Simulation summary

1. AlCo5 [Cmmm]: r²SCAN with spin-orbit coupling, self-consistent MCA constant K from self-consistent r2SCAN calculations 0.32 MJ/m³, MCA energy per magnetic atom calculated self-consistently with r²SCAN 0.027 meV